We ran LDA on Y4N3 in I4/mmm, #139 and found that its unit cell volume is 225.4 Å³, its number of atoms in the cell is 14 and its volume per atom is 16.10 Å³.
When ScBiS in P4/nmm, #129 is calculated with HSE06, the unit cell volume is 140.3 Å³ and the number of atoms in the cell is 6.
When ScTaO4 in P21 is calculated with PBEsol, the unit cell volume (12 atoms) is 129.7 Å³.
We ran SCAN on In3AsSb2 in I-4m2, #119 and found that its unit cell volume (12 atoms) is 389.6 Å³.
We ran r²SCAN on Ti5WGe2Si2 in Cmmm, #65 and found that its unit cell volume (Z = 2) is 305.7 Å³.
We ran r²SCAN on rock-salt YbO and found that its unit cell volume is 108.6 Å³ and its number of atoms in the cell is 8.
We ran PBEsol on LaGaSe2 in Pmc21 and found that its unit cell volume is 191.5 Å³ and its number of formula units Z is 2.
When Ba2BiVO6 in Pm, #6 is calculated with PBEsol, the unit cell volume is 181.5 Å³ and the number of formula units Z is 1.
When K2NiF4-type Ba2ZrO4 is calculated with PET-MAD-S 1.6 (machine-learned potential), the unit cell volume (Z = 2) is 236.7 Å³.
When LaSeH in P-6m2, #187 is calculated with SCAN, the unit cell volume (Z = 1) is 59.71 Å³ and the volume per atom is 19.90 Å³.
When HfIrTe in F-43m, #216 is calculated with rev-vdW-DF2, the unit cell volume is 263.4 Å³ and the number of atoms in the cell is 12.
When InScO3 in R-3c, #167 is calculated with MACE-MPA-0+D3(BJ) (machine-learned potential), the unit cell volume (hexagonal axes) is 374.1 Å³ and the number of atoms in the cell is 30.
We ran PBE on Fe2Mo3O8 in P63mc and found that its unit cell volume (Z = 2) is 291.5 Å³ and its volume per atom is 11.21 Å³.
We ran r²SCAN on BaZrF6 in Fm-3m, #225 and found that its unit cell volume (Z = 4) is 786.6 Å³.
We ran rev-vdW-DF2 on Au4C2Ge in R3m and found that its unit cell volume (hexagonal axes) is 336.4 Å³ and its number of formula units Z is 3.
When La3CuN3 in P4/mmm is calculated with vdW-DF, the unit cell volume is 130.8 Å³ and the number of atoms in the cell is 7.